With r2SCAN, we obtain for GaFe3Sc2 [R-3m, no. 166] a magnetic moment of 0.00 μB per formula unit.
Calculations on AlNaSe2 [I4/mcm, no. 140] with HSE06 yield a magnetic moment of 0.00 μB per formula unit.
Calculations on Al2DySi2 [P-3m1, no. 164] with r2SCAN (remark: 4f moments left out) yield a magnetic moment of 0.00 μB per formula unit.
With PBEsol, we obtain for RhCoPtAl3 [P4mm] (remark: another spin order may be lower) a magnetic moment of 0.63 μB per formula unit.
Calculations on CH3NH3SnI3 [Pm, no. 6] with r²SCAN+rVV10 yield a magnetic moment of 0.00 μB per formula unit.
Calculations on KReF6 [Fm-3m] with PBEsol (remark: another spin order may be lower) yield a magnetic moment of 2.0 μB per formula unit.
Calculations on InBi4Te7 [P-3m1, no. 164] with r²SCAN+rVV10 yield a magnetic moment of 0.00 μB per formula unit.
Calculations on Cu2Sr3O5 [Immm, no. 71] with r2SCAN yield a magnetic moment of 0.00 μB per formula unit.
Calculations on PbGeF8 [C2/m, no. 12] with r2SCAN yield a magnetic moment of 0.00 μB per formula unit.
Calculations on Pt2MnTa [I4/mmm, no. 139] with LDA (remark: other calculations of this phase find no net moment) yield a magnetic moment of 2.47 μB per formula unit.
With r2SCAN, we obtain for Ac2CdO4 [Cmce] a magnetic moment of 0.00 μB per formula unit.
Calculations on PdZnO3 [R-3, no. 148] with HSE06 yield a magnetic moment of 0.00 μB per formula unit.
With r2SCAN, we obtain for AgMg2(PO4)2 [I4cm] a magnetic moment of 0.00 μB per formula unit.
Calculations on PaO2I [P-3m1] with r²SCAN+rVV10 yield a magnetic moment of 0.00 μB per formula unit.
Calculations on FeNb4P [P4/nbm, no. 125] with r2SCAN yield a magnetic moment of 0.00 μB per formula unit.
With OFR2, we obtain for GaAu2Mn [Fm-3m, no. 225] (remark: another spin order may be lower) a magnetic moment of 4.03 μB per formula unit.
Calculations on RuMg8Ag16Si7Se32 [P-42m, no. 111] with HSEsol yield a magnetic moment of 0.00 μB per formula unit.
With r2SCAN, we obtain for Ga2MgGeN4 [I-42m, no. 121] a magnetic moment of 0.00 μB per formula unit.
Calculations on La2Se3 [Pnma] with HSE06 yield a magnetic moment of 0.00 μB per formula unit.
Calculations on Ge2VSbTe5 [P3m1, no. 156] with LDA (remark: another spin order may be lower) yield a magnetic moment of 2.06 μB per formula unit.
With WC, we obtain for K2NiF4-type MnSr2O4 (remark: not the ground state) a magnetic moment of 3.00 μB per formula unit.
With rev-vdW-DF2, we obtain for Ta4PdTe4 [Pbam, no. 55] a magnetic moment of 0.00 μB per formula unit.
Calculations on Os4CaNaP4 [P4/mmm, no. 123] with r²SCAN+rVV10 yield a magnetic moment of 0.00 μB per formula unit.
Calculations on InCaTe2 [I4_1/amd, no. 141] with r²SCAN+rVV10 yield a magnetic moment of 0.00 μB per formula unit.
With r2SCAN, we obtain for HfZr2N4 [I-42d] a magnetic moment of 0.00 μB per formula unit.
Calculations on NpBC [Cmcm, no. 63] with r2SCAN yield a magnetic moment of 0.00 μB per formula unit.
With r2SCAN, we obtain for TaThN3 [Pnma, no. 62] a magnetic moment of 0.00 μB per formula unit.
With r²SCAN+rVV10, we obtain for MnBa2S3 [Pnma, no. 62] a magnetic moment of 0.00 μB per formula unit.
With r²SCAN+U, we obtain for K3NiF6 [C2/m] (remark: the magnetic order is undecided) a magnetic moment of 1.0 μB per formula unit.
With r²SCAN+rVV10, we obtain for NbSCl3 [P-1, no. 2] a magnetic moment of 0.00 μB per formula unit.
With r2SCAN, we obtain for CuCoZrHf [F-43m, no. 216] a magnetic moment of 0.4 μB per formula unit.
With r2SCAN, we obtain for Zr3MgN4 [Pm-3m, no. 221] a magnetic moment of 0.00 μB per formula unit.